Simulation summary

Crystal	Space group	Case	Functional	Wavenumber of the lowest-lying optical phonon at the Brillouin zone centre (negative if imaginary) [cm-1]
ZnRh2In	Fm-3m	on the lattice of LiRh2In	CHGNet 0.3.0 (machine-learned potential)	93.24